Crystal & Space group & Functional & Unit-cell volume (Z = 1) [Å³] & Volume per atom [Å³] \\
\hline
B3N2Sb & P3m1 & PET-OMat-S (machine-learned potential) & 59.41 & 9.902 \\